Al5GaTe6 [Cm, monoclinic] was studied in DFT-LDA, where its cell volume (Z = 2) equals 716.7 Å³.
Ta3NbS10 [Pm] was studied in GGA-PBE, where its unit cell volume equals 347.6 Å³ and its number of formula units Z equals 1.
Mg2YCo2 [I4/mmm, tetragonal] was studied in MACE-MPA-0 (machine-learned potential), where its unit cell volume (Z = 2) equals 188.4 Å³ and its volume per atom equals 18.84 Å³.
Sb2SSe2 [C2/m, monoclinic] was studied in DFT-LDA, where its unit cell volume (Z = 2) equals 243.6 Å³.
MnCo2Zn4 [R-3m, rhombohedral] was studied in HSE (remark: doubtful), where its volume of the unit cell (hexagonal axes) equals 296.0 Å³, its number of formula units Z equals 3 and its volume per atom equals 14.09 Å³.
W3TiRh2 [Fmm2, orthorhombic] was studied in r²SCAN, where its cell volume (Z = 4) equals 376.5 Å³ and its volume per atom equals 15.69 Å³.
Sr4Hf2Ti2O11 [Pm, monoclinic] was studied in SevenNet-0 (machine-learned potential), where its volume of the unit cell (Z = 1) equals 262.3 Å³.
Cu2CdSnTe3S [Cm, monoclinic] was studied in r²SCAN, where its cell volume V equals 444.0 Å³ and its number of atoms in the cell equals 16.
Within rev-vdW-DF2, chalcopyrite ZnSiSb2 is found to have a cell volume of 457.4 Å³ and a number of formula units Z of 4.
Within MACE-MPA-0 (machine-learned potential), ordered BaScAs0.25P0.75 [I4mm, tetragonal] is found to have a cell volume V (24 atoms) of 783.5 Å³ and a volume per atom of 32.65 Å³.
Within SCAN, SrMgC4 [Cmmm] is found to have a conventional cell volume (12 atoms) of 203.0 Å³ and a volume per atom of 16.92 Å³.
ZrSiO4 [Cmmm, orthorhombic] was studied in GGA-PBE, where its unit cell volume (Z = 2) equals 126.5 Å³.
Within r²SCAN+rVV10, RbPbIrCl6 [P-31c] is found to have a unit cell volume (Z = 2) of 549.9 Å³.
Within r²SCAN, TaRh3Ge3 [P1] is found to have a unit cell volume of 1134 Å³, a number of formula units Z of 10 and a volume per atom of 16.20 Å³.
Within r²SCAN+rVV10, Cs7S4I8 [C222, orthorhombic] is found to have a conventional cell volume of 3351 Å³, a number of formula units Z of 4 and a volume per atom of 44.09 Å³.
Mo5O14Cl2 [Cm] was studied in r²SCAN+rVV10, where its cell volume V (Z = 4) equals 1223 Å³.